DFT results

| Crystal | Symmetry | System | Method | Remark | Result |
|---|---|---|---|---|---|
| HgInGaTe4 | I-4 | - | DFT (PBEsol) | - | elastic constant C13 21.83 GPa; elastic constant C33 42.31 GPa; elastic constant C44 21.30 GPa; Poisson's ratio (Hill average) 0.263; longitudinal speed of sound in a polycrystal 2.809 km/s; transverse speed of sound in a polycrystal 1.593 km/s |
| Hf3Au4Sn4 | I-42m | - | DFT (r2SCAN) | - | mean Bader charge (Hf) 1.78 e; mean Bader charge (Au) -1.55 e; mean Bader charge (Sn) 0.22 e |
| AgBC4N4 | P-43m | - | DFT (LDA) | - | calculated band gap 4.30 eV |
| BaMoO3F2 (1-10) surface | P-1 | - | DFT (r2SCAN) | - | surface energy 0.28 J/m2 |
| CaAg4 | I4/m | - | DFT (r2SCAN) | - | elastic constant (C16) -17.3 GPa |
| C10H10N4O2S2 | P-1 | - | r2SCAN+rVV10 | - | energy above hull 277 meV/atom; cohesive energy 4.79 eV/atom; density 1.59 g/cm³ |
| DyOF | R-3m | carbon at the oxygen position, at the chemical potential limit most favorable to the defect | r2SCAN with HSE06 band edges | further charges may be stable | formation energy with Fermi level at valence band top (charge -2) 11.83 eV |
| Sb2AsSe | Cm | - | r2SCAN+rVV10 | - | layer spacing in the crystal 5.96 Å; shortest contact between layers 3.36 Å |